Simulation summary

FeCo3Ga4 (space group P4/mmm) by DFT-r2SCAN -> volume of the unit cell 95.60 Å³, number of formula units Z 1, volume per atom 11.95 Å³
ScGeO (space group P4/nmm, No. 129) by DFT-r2SCAN -> cell volume 93.78 Å³, number of formula units Z 2, volume per atom 15.63 Å³
TiNbZn<sub>6</sub> (space group P4/mmm, No. 123) by DFT-r2SCAN -> unit cell volume 118.0 Å³, number of formula units Z 1, volume per atom 14.75 Å³
LiHfPtGa (space group F-43m) by r²SCAN+rVV10 -> volume of the unit cell (Z = 4) 243.9 Å³